PET-OMat-S+D3(BJ) (machine-learned potential) predicts that WMo3S8 (Imm2) has a unit cell volume (24 atoms) of 420.7 Å³ and a volume per atom of 17.53 Å³.